Computed values

[r2SCAN] Ti4NbAu3 (space group P4/mmm, #123): cell volume per atom = 17.2 Å^3/atom
[r2SCAN+U] K3Mn2HfO6 (space group C2, #5): theoretical density = 5.09 g/cm^3, decomposition energy (negative if stable) = 33 meV per atom
[r2SCAN+rVV10] Tl2ThBr4Cl2 (space group C2/m): effective mass of electrons = 0.52 m₀
[r2SCAN+rVV10] InAlSb2 (space group P-4m2, #115): rate of change of the top mode's frequency with pressure = 6.2 cm-1/GPa, mode Grüneisen parameter γ of the highest optical phonon = 1.01, minimum mode Grüneisen parameter γ_min (ω ≥ 50 cm-1) = -2.4, bulk modulus B = 52 GPa
[r2SCAN] RuTeSe (space group Fdd2, #43): shortest Ru–Se bond length = 2.50 angstrom, shortest Ru–Te bond length = 2.60 angstrom
[LDA] Au2InSn (space group P4/mmm, #123): calculated energy band gap = 0.00 eV
[HSE06] Tl2MgSnSe4 (space group I-42m, #121): calculated direct band gap = 1.07 eV, calculated band-gap energy (incl. SOC) = 0.87 eV, calculated smallest direct gap including spin–orbit coupling (SOC) = 0.87 eV
[r2SCAN] brownmillerite Sr2In2O5 (space group Ima2, #46), uniaxial strain ∥ [001]: +1%: lowest zone-center optical phonon frequency (negative if imaginary) = 75.59 cm-1, relative permittivity εr (electronic contribution, averaged over directions) = 3.864, n_avg (long-wavelength limit, mean over directions) = 1.966
[r2SCAN+U and HSE06] Mg2Co3O8 (space group P-1, #2): electronic dielectric constant = 6.34, ionic dielectric constant ε_ion = 5.68, refractive index n = 2.52, refractive index anisotropy (Δn) = 0.824, normal-incidence reflectance below the band gap = 0.186, electronic polarisability = 19.2 Å³ per formula unit
[PBEsol] A15 V3Sn, uniaxial strain ∥ [110]: -1.5%: lowest zone-center optical phonon frequency (negative if imaginary) = 87.28 cm-1
[r2SCAN] Li3Sr2TaN4 (space group Pnnm, #58): r.m.s. amplitude of vibration of tantalum parallel to the a axis at 298 K = 0.059 angstrom, r.m.s. amplitude of vibration of tantalum parallel to the b axis at 298 K = 0.061 angstrom, rms thermal displacement of Ta atoms parallel to c at 298 K = 0.061 angstrom, r.m.s. amplitude of vibration of nitrogen parallel to the a axis at 298 K = 0.082 angstrom, r.m.s. amplitude of vibration of nitrogen parallel to the b axis at 298 K = 0.092 angstrom, rms thermal displacement of N atoms parallel to c at 298 K = 0.092 angstrom
[r2SCAN+rVV10] Mn2VSe6 (space group C2/m, #12): mean vibrational wavenumber of the Mn sublattice = 212 cm-1, mean vibrational wavenumber of the V sublattice = 166 cm-1, mean vibrational wavenumber of the Se sublattice = 143 cm-1
[r2SCAN] CuTcF7 (space group C2/c): net magnetization = 0.00 μ_B/atom
[HSE06 + SOC] Ba2ScGaO5 (space group Imma), holes: S (900 K, doping 1e+18 cm⁻³) = 764 uV/K, S (900 K, doping 1e+19 cm⁻³) = 566 uV/K, S (900 K, doping 1e+20 cm⁻³) = 368 uV/K, S (900 K, doping 1e+21 cm⁻³) = 176 uV/K
[r2SCAN] MgAlBO4 (space group Pnma, #62): ΔHf = -3.03 eV/atom
[r2SCAN] CaCu2Zn2 (space group I4/mmm, #139): average net Bader charge per Ca atom = 1.42 e, average net Bader charge per Cu atom = -0.50 e, average net Bader charge per Zn atom = -0.21 e